1. Ti3Pd4Zn2 (space group C2/m): DFT (r2SCAN) V$_{zz}$(Zn) -3.73 ×10²¹ V/m², Zn quadrupolar asymmetry parameter η$_Q$ 0.13, magnitude of the Zn quadrupole coupling constant 11.0 MHz, highest-frequency Zn NQR line 3.29 MHz
2. CsSrTmBr6 (space group P312): r2SCAN+rVV10 shifted to the HSE06 gap refractive index perpendicular to the c axis at 589 nm 1.72, real part of the refractive index for E ∥ c at 589 nm 1.71